Simulation summary

We ran r2SCAN+rVV10 with HSE06 band edges on Fm-3m HfN(100) on P213 RuSi(100) (remark: this method failed a lab check: a barrier's change between two metals on one substrate) and found that its electron barrier is 0.42 eV and its hole barrier is 0.27 eV.